Crystal; Symmetry; Method; Remark; Total magnetization per formula unit [μB]
FeCo2Pd4; R-3m; GGA-PBEsol; another spin order may be lower; 7.94
Sc4Hf3O12; R3; r²SCAN; -; 0.00
ScTiFeCo3; P6_3/mmc; GGA-PBE; another spin order may be lower; 3.77
FeZr2O5; Cmcm; PBE+U; other calculations of this phase find no net moment; 4.0
Co4Pt2Ni2Al3Si; Fmm2; GGA-PBEsol; "doubtful; another spin order may be lower"; 1.73
Pr3Cu4Sn4; Immm; r²SCAN; 4f moments left out; 0.00
GdIn15Te8Se16; Cm; r2SCAN+rVV10; the magnetic order is undecided; 7.00
LiIrGa2; Fm-3m; GGA-PBE; -; 0.00
Hf3AlB8; P6/mmm; r²SCAN; -; 0.00
RuNbO4; I41md; GGA-PBEsol; -; 0.57
LaPdAuO4; C2/c; r²SCAN; -; 0.00
Ag3BiTe4; P2/m; r2SCAN+rVV10; -; 0.00
Fe2O3; R-3c; HSE06; other calculations of this phase find no net moment; 2.0
V9O8F2; R-3m; r2SCAN+rVV10; -; 3.00
ZnI2; P3m1; r2SCAN+rVV10; -; 0.00
ScPtCo2; P4/mmm; MN12-SX; another spin order may be lower; 2.44
Ca7Ni13; Pmna; r²SCAN; the magnetic order is undecided; 1.99
Sr2TiCrO6; P4/mmm; TPSS; other calculations of this phase find no net moment; 2.0
La2Ga4O9; Pbam; r²SCAN; -; 0.00
AgCrSe2; R3m; r²SCAN; -; 0.00
Ni7Au; Fm-3m; optB88-vdW; -; 3.90
Ba2ErCu3; P3m1; GGA-PBEsol; 4f moments left out; 0.00
MnFe4Ir8; Cm; r²SCAN; -; 2.76
Cu2AlFeS4; I-4; r2SCAN+SOC; another spin order may be lower; 4.93